r²SCAN predicts that Cd7ZnTe8 in F-43m has a slope of Eg(T) at room temperature of -0.31 meV/K, a zero-point renormalisation (ZPR) of Eg of -47 meV, a band-gap renormalisation ΔEg at room temperature of -120 meV, a temperature-induced bandgap shift from 0 K to 300 K of -73 meV and an average ion-clamped dielectric constant of 7.60.
r²SCAN predicts that ilmenite-type MgGeO3 in R-3 has a slope of Eg(T) at room temperature of -0.97 meV/K, a zero-point renormalisation (ZPR) of Eg of -703 meV, a band-gap renormalisation ΔEg at room temperature of -836 meV, a temperature-induced bandgap shift from 0 K to 300 K of -133 meV and an average ion-clamped dielectric constant of 3.40.
r²SCAN gives zincblende AlAs a slope of Eg(T) at room temperature from lattice expansion alone of 0.02 meV/K, a lattice expansion contribution to the zero-point renormalization of the band gap of 7 meV and a thermal expansion contribution to the band gap renormalization at room temperature (including zero-point expansion) of 8 meV.
r²SCAN predicts that Ag2CdSiS4 in Pmn21 has a slope of Eg(T) at room temperature of -0.45 meV/K, a zero-point renormalisation (ZPR) of Eg of -114 meV, a band-gap renormalisation ΔEg at room temperature of -203 meV, a temperature-induced bandgap shift from 0 K to 300 K of -89 meV and an average ion-clamped dielectric constant of 5.80.